Q: What does r2SCAN+rVV10 give for Cs2Mn3O4 in Ibam?
A: The net moment is 0.00 μB/atom.